Simulation summary

Sb3Te (R-3m)
functional: r2SCAN+rVV10
volume of the unit cell (hexagonal axes, Z = 3): 358.2 Å³
volume per atom: 29.85 Å³

monoclinic FrTl2NbSeS3 (#8)
functional: GGA-PBEsol
cell volume (Z = 2): 506.2 Å³

rock-salt ZrC
functional: DFT-LDA
unit-cell volume (Z = 4): 99.99 Å³

cubic hafnium platinum silicide (HfPtSi) (#216)
functional: PET-OMat-S (machine-learned potential)
unit cell volume: 226.1 Å³
number of atoms in the cell: 12
volume per atom: 18.85 Å³

LiLaO2 (P4/mmm)
functional: PBE+D3(BJ)
unit cell volume (Z = 1): 50.82 Å³

tetragonal zinc indium gallium telluride (ZnInGaTe4) (#82)
functional: rev-vdW-DF2
unit cell volume: 459.6 Å³
number of formula units Z: 2
volume per atom: 32.83 Å³

Li2ZrWO6 (R3)
functional: GGA-PBEsol
unit cell volume (hexagonal axes): 319.1 Å³
number of atoms in the cell: 30

rhombohedral YSbO3 (#160)
functional: r²SCAN
unit cell volume (hexagonal axes): 266.1 Å³
number of atoms in the cell: 15
volume per atom: 17.74 Å³

rhombohedral lithium barium palladium phosphide (Li3Ba4PdP2) (#160)
functional: r²SCAN
unit cell volume (hexagonal axes): 922.5 Å³
number of atoms in the cell: 30
volume per atom: 30.75 Å³

monoclinic Rb2Al2P2O (#12)
functional: r²SCAN
unit cell volume (Z = 2): 316.7 Å³

Pr8CoV3O16(AsO4)4 (I-42m)
functional: r²SCAN
unit cell volume (Z = 2): 1406 Å³

monoclinic strontium bismuth sulfide (Sr2Bi2S5) (#12)
functional: r²SCAN
cell volume V (Z = 2): 514.8 Å³
volume per atom: 28.60 Å³

tetragonal Ir2Cu2Au2Be2Al (#139)
functional: r²SCAN
unit cell volume (Z = 2): 231.1 Å³

rhombohedral intermetallic GaVSn2 (#160)
functional: DFT-LDA
conventional cell volume (hexagonal axes): 241.1 Å³
number of formula units Z: 3

beta-brass (CuZn) (Pm-3m)
functional: r²SCAN
unit cell volume: 25.10 Å³
number of formula units Z: 1

tetragonal Sr4PtBO3N (#129)
functional: r2SCAN+rVV10
conventional cell volume (40 atoms): 649.6 Å³

orthorhombic intermetallic Sr3In4Pb (#63)
functional: r²SCAN
conventional cell volume (32 atoms): 1012 Å³
volume per atom: 31.63 Å³

L12 FePd3
functional: HSE
cell volume (Z = 1): 57.99 Å³

VNi2 (I4/mmm)
functional: PET-OMat-S (machine-learned potential)
unit-cell volume (6 atoms): 69.46 Å³
volume per atom: 11.58 Å³

β-InSe
functional: PBE+D4
unit-cell volume: 237.5 Å³
number of atoms in the cell: 8
volume per atom: 29.69 Å³

monoclinic rhenium nitride (ReN2) (#14)
functional: r²SCAN
unit cell volume (12 atoms): 120.7 Å³
volume per atom: 10.06 Å³

rhombohedral intermetallic Zr2MnAl3 (#166)
functional: r²SCAN
conventional cell volume (hexagonal axes): 315.2 Å³
number of atoms in the cell: 18
volume per atom: 17.51 Å³

cubic Li4V4Os4SnPb3 (#215)
functional: PET-MAD-S 1.6+D3(BJ) (machine-learned potential)
unit cell volume: 242.5 Å³
number of atoms in the cell: 16

cubic intermetallic Dy3Ag3Bi4 (#220)
functional: r²SCAN
conventional cell volume (Z = 4): 1032 Å³

tetragonal potassium lithium beryllium fluoride (KLiBeF4) (#82)
functional: r2SCAN+rVV10
unit-cell volume (14 atoms): 204.8 Å³

monoclinic intermetallic Nb5Hf (#12)
functional: HSE12s+SOC
volume of the unit cell: 223.4 Å³
number of atoms in the cell: 12

rock-salt RbCl
functional: PBE+D3
cell volume: 307.1 Å³
number of formula units Z: 4

tetragonal nickel lead arsenide (Ni5PbAs) (#123)
functional: PET-OMat-S (machine-learned potential)
cell volume V (7 atoms): 95.18 Å³

monoclinic Cu2HfSSe2 (#12)
functional: rSCAN
cell volume V (24 atoms): 485.1 Å³

Cs3Fe4Co2As6 (Immm)
functional: r²SCAN
volume of the unit cell (30 atoms): 714.6 Å³
volume per atom: 23.82 Å³

monoclinic Ti4S5Se3 (#6)
functional: rVV10
unit-cell volume: 249.1 Å³
number of formula units Z: 1
volume per atom: 20.76 Å³

1T-NbTe2 (#164)
functional: DFT-LDA
volume of the conventional unit cell (Z = 1): 73.46 Å³
volume per atom: 24.49 Å³